Simulation summary

[r²SCAN+rVV10] AgHg2Br6 in C2/c: energy above the ground-state hull = 52 meV/atom, cohesion energy = 1.92 eV per atom, calculated density = 6.05 g cm⁻³, formation energy E_f calculated with spin–orbit coupling (SOC) = -0.409 eV per atom
[r2SCAN] Ag2CrO4 (disilver chromate) in #70: energy above the ground-state hull = 8 meV/atom, cohesion energy = 4.11 eV per atom, calculated density = 5.71 g cm⁻³ [measured: Ag2CrO4 (orthorhombic, Pnma): density = 5.625 g/cm³]
[r2SCAN] La2OS2 in #72: energy above the ground-state hull = 26 meV/atom, cohesion energy = 6.29 eV per atom, calculated density = 5.26 g cm⁻³
[r²SCAN+U+rVV10] KCrSn2Cl8 in P-1: energy above the ground-state hull = 34 meV/atom, calculated density = 3.21 g cm⁻³, formation energy E_f calculated with spin–orbit coupling (SOC) = -1.400 eV per atom
[r²SCAN+rVV10] Cs2K12Se7 in P-6: energy above the ground-state hull = 15 meV/atom, cohesion energy = 2.79 eV per atom, calculated density = 2.89 g cm⁻³
[r²SCAN+rVV10] Rb2MnS2 in #72: energy above the ground-state hull = 0.0 meV/atom, cohesion energy = 3.59 eV per atom, calculated density = 3.36 g cm⁻³
[r²SCAN+U] CuPd2O5 in #15: energy above the ground-state hull = 76 meV/atom, calculated density = 6.92 g cm⁻³
[r²SCAN+rVV10] RbAg2TaCl8 in #2: energy above the ground-state hull = 82 meV/atom, cohesion energy = 3.57 eV per atom, calculated density = 4.17 g cm⁻³, formation energy E_f calculated with spin–orbit coupling (SOC) = -1.402 eV per atom
[r2SCAN] ZnIn2GeO6 in #146: energy above the ground-state hull = 45 meV/atom, cohesion energy = 4.49 eV per atom, calculated density = 6.88 g cm⁻³
[r²SCAN+rVV10] C14H16O4 in #2: energy above the ground-state hull = 187 meV/atom, cohesion energy = 4.87 eV per atom, calculated density = 1.41 g cm⁻³
[r²SCAN+rVV10] Rb3AmP2S8 in #4: energy above the ground-state hull = 0.0 meV/atom, cohesion energy = 3.82 eV per atom, calculated density = 3.67 g cm⁻³, formation energy E_f calculated with spin–orbit coupling (SOC) = -1.199 eV per atom
[r²SCAN+U] FrCo2F6 in #74: energy above the ground-state hull = 0.0 meV/atom, calculated density = 5.36 g cm⁻³, formation energy E_f calculated with spin–orbit coupling (SOC) = -2.476 eV per atom